First-principles data

Compound	Symmetry	Method	Result
Ag2Cu2Al	R3m	EAM (force field)	unit cell volume (hexagonal axes, 15 atoms) 227.2 Å³; volume per atom 15.15 Å³
Hg3SnS4	Pm-3m	DFT (r2SCAN)	unit cell volume (8 atoms) 174.2 Å³
Ta10MoW	C2/m	PET-MAD-S 1.6 (machine-learned potential)	unit cell volume 424.3 Å³; number of formula units Z 2
Al2PSb	P3m1	DFT (PBEsol)	unit cell volume (4 atoms) 98.36 Å³; volume per atom 24.59 Å³
CsSrBiBr6	P312	DFT (r2SCAN)	unit cell volume (Z = 1) 406.7 Å³; volume per atom 45.19 Å³
CeCu2Si2	I4/mmm	DFT (PBEsol)	unit cell volume (10 atoms) 157.7 Å³
double perovskite Ba2MnMoO6	Fm-3m	MACE-MPA-0 (machine-learned potential)	unit cell volume (Z = 4) 578.7 Å³
NbSnS2Se2	C2/m	SCAN+rVV10	unit cell volume (Z = 2) 283.9 Å³
BaCaSnBiO6	F-43m	DFT (r2SCAN)	unit cell volume (Z = 4) 599.5 Å³
W3Si2	I4/mmm	DFT (r2SCAN)	unit cell volume 144.1 Å³; number of atoms in the cell 10; volume per atom 14.41 Å³
BeCdSe2	Pmn21	hybrid DFT (HSE06)	unit cell volume (Z = 2) 177.9 Å³; volume per atom 22.24 Å³
Mn2Co3Ga	Cmmm	PET-OMat-S (machine-learned potential)	unit cell volume 139.1 Å³; number of formula units Z 2
CsSrH2F	P4/mmm	DFT (r2SCAN)	unit cell volume 111.9 Å³; number of atoms in the cell 5
HgZnSeTe	R3m	DFT (PBE)	unit cell volume (hexagonal axes) 359.6 Å³; number of atoms in the cell 12; volume per atom 29.97 Å³
AgBiP2Se6	R-3	optB88-vdW	unit cell volume (hexagonal axes) 1567 Å³; number of formula units Z 6
SiGe	Iba2	GFN1-xTB (tight binding)	unit cell volume 340.6 Å³; number of formula units Z 8; volume per atom 21.29 Å³
Hf2ZrSSe5	P3m1	MACE-MPA-0+D3(BJ) (machine-learned potential)	unit cell volume 214.4 Å³; number of formula units Z 1
InGa3NAs3	Pm	HSEsol	unit cell volume 160.8 Å³; number of atoms in the cell 8
PdMo2O7	P1	hybrid DFT (HSE06)	unit cell volume (Z = 1) 231.5 Å³
hexagonal Sb2Te	P-3m1	r2SCAN+D4	unit cell volume 288.1 Å³; number of atoms in the cell 9
SrLiSeF	P4/nmm	PET-MAD-S 1.6 (machine-learned potential)	unit cell volume 153.3 Å³; number of atoms in the cell 8
HgIn	P-6m2	DFT (LDA)	unit cell volume 47.23 Å³; number of formula units Z 1
B1 lead(II) telluride	-	GFN1-xTB (tight binding)	unit cell volume (8 atoms) 241.4 Å³; volume per atom 30.18 Å³
GeV2MoO10	P21	r2SCAN+U	unit cell volume (Z = 2) 415.8 Å³